When cubic Al₇Cu₁₆Tm₆ in Fm-3m, #225 is calculated with DFT (r2SCAN), the energy above hull is 0.0 meV/atom, the states at Fermi level is 0.45 per eV per atom, the unenhanced Sommerfeld coefficient is 30.7 mJ/(mol K²) and the density is 8.24 g/cm³. When orthorhombic UCoSe₃ in Pnma, #62 is calculated with DFT (r2SCAN), the energy above hull is 27 meV/atom, the cohesive energy is 4.59 eV/atom, the states at Fermi level is 0.28 per eV per atom, the unenhanced Sommerfeld coefficient is 3.30 mJ/(mol K²), the density is 8.48 g/cm³ and the formation energy with spin-orbit coupling is -1.033 eV/atom. When tetragonal YbCaCs₂P₂ in P-4m2, #115 is calculated with r2SCAN+rVV10, the energy above hull is 17 meV/atom, the cohesive energy is 3.18 eV/atom, the states at Fermi level is 0.34 per eV per atom, the unenhanced Sommerfeld coefficient is 4.74 mJ/(mol K²), the density is 4.45 g/cm³ and the formation energy with spin-orbit coupling is -0.993 eV/atom. We ran DFT (r2SCAN) on tetragonal Al₂Ru₃Nb in P4/mmm, #123 and found that its energy above hull is 63 meV/atom, its cohesive energy is 6.10 eV/atom, its states at Fermi level is 0.34 per eV per atom, its unenhanced Sommerfeld coefficient is 4.80 mJ/(mol K²) and its density is 8.77 g/cm³. When monoclinic IrNi₂ in C2/m, #12 is calculated with DFT (r2SCAN), the energy above hull is 63 meV/atom, the cohesive energy is 5.43 eV/atom, the states at Fermi level is 1.10 per eV per atom, the unenhanced Sommerfeld coefficient is 7.80 mJ/(mol K²), the density is 14.29 g/cm³ and the formation energy with spin-orbit coupling is 0.040 eV/atom. When monoclinic In₆Pd₂Mg in C2/m, #12 is calculated with DFT (r2SCAN), the energy above hull is 25 meV/atom, the cohesive energy is 3.05 eV/atom, the states at Fermi level is 0.39 per eV per atom, the unenhanced Sommerfeld coefficient is 8.19 mJ/(mol K²) and the density is 7.73 g/cm³. We ran DFT (r2SCAN) on tetragonal CoMg₂ in I4/mcm, #140 and found that its energy above hull is 104 meV/atom, its cohesive energy is 2.61 eV/atom, its states at Fermi level is 0.40 per eV per atom, its unenhanced Sommerfeld coefficient is 2.85 mJ/(mol K²) and its density is 3.46 g/cm³. We ran DFT (r2SCAN) on monoclinic Cu₁₄Tl₅Se₁₀ in C2/m, #12 and found that its energy above hull is 15 meV/atom, its cohesive energy is 3.37 eV/atom, its states at Fermi level is 0.28 per eV per atom, its unenhanced Sommerfeld coefficient is 18.9 mJ/(mol K²), its density is 7.72 g/cm³ and its formation energy with spin-orbit coupling is -0.234 eV/atom. When Co6InAs4 in P-6m2 is calculated with DFT (r2SCAN), the energy above hull is 170 meV/atom, the cohesive energy is 3.85 eV/atom, the states at Fermi level is 0.52 per eV per atom, the unenhanced Sommerfeld coefficient is 13.5 mJ/(mol K²) and the density is 8.79 g/cm³. When tetragonal ZnCu₂Ba₃ in P4/mmm, #123 is calculated with DFT (r2SCAN), the energy above hull is 127 meV/atom, the cohesive energy is 2.53 eV/atom, the states at Fermi level is 0.95 per eV per atom, the unenhanced Sommerfeld coefficient is 13.38 mJ/(mol K²) and the density is 5.32 g/cm³. When trigonal AlRh₂Si₂ in P-3m1, #164 is calculated with DFT (r2SCAN), the energy above hull is 84 meV/atom, the cohesive energy is 5.49 eV/atom, the states at Fermi level is 0.25 per eV per atom, the unenhanced Sommerfeld coefficient is 3.00 mJ/(mol K²) and the density is 6.68 g/cm³. We ran DFT (r2SCAN) on Ti5Co4Pt in P4/mmm and found that its energy above hull is 30 meV/atom, its cohesive energy is 5.30 eV/atom, its states at Fermi level is 0.77 per eV per atom, its unenhanced Sommerfeld coefficient is 18.2 mJ/(mol K²), its density is 8.05 g/cm³ and its formation energy with spin-orbit coupling is -0.496 eV/atom. When Mg7ZnIn12 in P-1 is calculated with DFT (r2SCAN), the energy above hull is 60 meV/atom, the cohesive energy is 2.16 eV/atom, the states at Fermi level is 0.41 per eV per atom, the unenhanced Sommerfeld coefficient is 19.2 mJ/(mol K²) and the density is 5.47 g/cm³. When tetragonal Pt₂Ca₅Ge in I4/mcm, #140 is calculated with DFT (r2SCAN), the energy above hull is 10 meV/atom, the cohesive energy is 4.04 eV/atom, the states at Fermi level is 0.55 per eV per atom, the unenhanced Sommerfeld coefficient is 10.32 mJ/(mol K²), the density is 5.27 g/cm³ and the formation energy with spin-orbit coupling is -0.806 eV/atom. We ran DFT (r2SCAN) on hexagonal RhCo₃ in P6₃/mmc, #194 and found that its energy above hull is 19 meV/atom, its cohesive energy is 4.90 eV/atom, its states at Fermi level is 0.71 per eV per atom, its unenhanced Sommerfeld coefficient is 6.72 mJ/(mol K²) and its density is 9.98 g/cm³. We ran DFT (r2SCAN) on La2NiIn8 in P4/mmm and found that its energy above hull is 8 meV/atom, its cohesive energy is 3.36 eV/atom, its states at Fermi level is 0.43 per eV per atom, its unenhanced Sommerfeld coefficient is 11.1 mJ/(mol K²) and its density is 7.61 g/cm³.